Crystal  Space group  Method  Total spin moment [μB/formula unit]
Li6CoCrO4F4  P2/m, no. 10  r2SCAN+U  0.00